DFT results

1. Y2Fe5B4 [Fmmm]: DFT-r2SCAN absorptive part ε_2 of the interband dielectric function averaged from 800 to 2500 nm 31
2. HPOF2 [Pbca, No. 61]: r2SCAN+rVV10 mean atoms-in-molecules (AIM) charge on H -0.49 e, mean atoms-in-molecules (AIM) charge on P 3.64 e, mean atoms-in-molecules (AIM) charge on O -1.51 e, mean atoms-in-molecules (AIM) charge on F -0.83 e
3. monoclinic Ga2Se3(010) deposited on cubic BP(110): r2SCAN+rVV10 with HSE06 band edges valence band offset ΔE_v (positive if lower in BP) -0.79 eV, conduction band offset ΔE_c (positive if lower in BP) -0.68 eV
4. interface of Zn0.5Cd0.25Mg0.25S0.6875Se0.3125 with Zn0.875Mg0.125S0.125Se0.875, (001) orientation, at the in-plane lattice constant of ZnSe: HSE06+SOC conduction band offset ΔE_c (positive if lower in Zn0.5Cd0.25Mg0.25S0.6875Se0.3125) 0.111 eV, valence band offset ΔE_v (positive if lower in Zn0.875Mg0.125S0.125Se0.875) -0.393 eV, calculated bandgap of Zn0.5Cd0.25Mg0.25S0.6875Se0.3125 2.780 eV, calculated bandgap of Zn0.875Mg0.125S0.125Se0.875 2.498 eV
5. Ni2SiP [Pbca, No. 61]: DFT-r2SCAN cell volume per atom 12.3 Å3/atom
6. pyrite-type SiN2, nitrogen-site carbon (CN): r2SCAN with HSE06 band edges PL band width W(300 K) for electron capture by the 0 state 0.62 eV
7. Fe2PdNi9 [P4/mmm]: DFT-PBEsol cell volume per atom 10.9 Å3/atom
8. SrSc2F8 [C2/m, No. 12], scandium self-interstitial (Sc_i), in the growth that favours it most: r2SCAN with HSE06 band edges formation energy with the Fermi level at midgap -3.65 eV
9. ordered Mg0.5Zn0.5O [Pna21, No. 33], temperature: 300: Boltzmann equation in r2SCAN mean phonon thermal conductivity at room temperature calculated with the r2SCAN functional 25.0 W m⁻¹ K⁻¹, lowest directional κ_L at room temperature (r2SCAN, phonon BTE) 23.67 W m⁻¹ K⁻¹, κ_L anisotropy (max/min) at room temperature from the r²SCAN phonon BTE 1.14, mean ratio of phonon line width to phonon frequency at room temperature (DFT-BTE, r2SCAN) 0.87 %, fraction of the phonon thermal conductivity carried by interband tunneling at room temperature (r2SCAN BTE) 1.01 %
10. Sc2ZrNiCu2Ga3 [Amm2, No. 38]: DFT-r2SCAN mean Bader atomic volume of scandium 11.0 Å3, mean Bader atomic volume of zirconium 14.6 Å3, mean Bader atomic volume of nickel 15.5 Å3, mean Bader atomic volume of copper 18.8 Å3, mean Bader atomic volume of gallium 17.8 Å3
11. YScCTe [P63mc, No. 186]: DFT-r2SCAN DOS near E_F (about ±0.2 eV) 0.157 states/eV per atom
12. tetragonal AgAlSe2(110) deposited on tetragonal AgGaSe2(110), lattice match 3: r2SCAN+rVV10 (remark: this method missed its lab check) valence band offset ΔE_v (positive if lower in AgGaSe2) -0.28 eV, conduction band offset ΔE_c (positive if lower in AgGaSe2) 0.67 eV
13. Ca6Ag3Zn [P21/m]: DFT-r2SCAN E_form -0.18 eV per atom
14. ZrS2 [I4/m, No. 87]: r2SCAN+rVV10 electron eff. mass (ab plane) 5.7 mₑ, electron effective mass along c 0.35 mₑ
15. ordered Ga0.5Al0.5Sb [R3m, No. 160], gallium-site magnesium (MgGa): DFT-HSE06 (0/-1) thermodynamic transition level above the valence band edge 0.03 eV, (0/-1) thermodynamic transition level below the conduction band edge 1.02 eV
16. ZrV2S5 [C2/m, No. 12]: r2SCAN+rVV10 cell volume per atom 19.0 Å3/atom
17. Ca2Zn3Sn6 [Cmcm, No. 63]: DFT-r2SCAN bulk elastic modulus 51 GPa
18. TiAs2 [Pnnm]: DFT-r2SCAN mean Bader atomic volume of titanium 10.0 Å3, mean Bader atomic volume of arsenic 20.8 Å3
19. CrPd2Ag [P4/mmm, No. 123], at 16 GPa: DFT-r2SCAN cell volume per atom 14.1 Å3/atom
20. CsLiOsCl6 [P312, No. 149]: r2SCAN+rVV10 n(Cs 5p) per atom summed over filled states 6.0, band center ε_5p − E_VBM of occupied Cs states -7.91 eV, n(Os 5d) per atom summed over filled states 6.0, band center ε_5d − E_VBM of occupied Os states -3.56 eV, n(Cl 3p) per atom summed over filled states 5.5, band center ε_3p − E_VBM of occupied Cl states -3.32 eV
21. Mn3Pd5 [P4/mmm]: DFT-r2SCAN mean Bader atomic volume of manganese 11.1 Å3, mean Bader atomic volume of palladium 17.0 Å3
22. Ti2NbP [Pnma]: DFT-r2SCAN Ti-site V_zz -0.57 ×10²¹ V/m², titanium electric field gradient (EFG) asymmetry parameter 0.85, magnitude of the Ti quadrupole coupling constant 3.40 MHz, highest nuclear quadrupole resonance frequency of titanium 0.671 MHz, Nb-site V_zz -2.64 ×10²¹ V/m², niobium electric field gradient (EFG) asymmetry parameter 0.27
23. Ir3Si2 [P-3m1, No. 164], oxygen interstitial (O_i): DFT-r2SCAN E_b of one added O atom -1.98 eV, partial atomic volume of a single added O atom 11.0 Å3, change in total magnetic moment of the cell on adding one O atom 0.00 μB
24. double perovskite Ba2ScTaO6: DFT-r2SCAN Pugh ratio (K/G) 1.58, v_l 6.51 km s⁻¹, transverse speed of sound 3.81 km s⁻¹, Debye sound velocity v_D 4.22 km s⁻¹, Θ_D 522 K, minimum phonon thermal conductivity 1.4 W m⁻¹ K⁻¹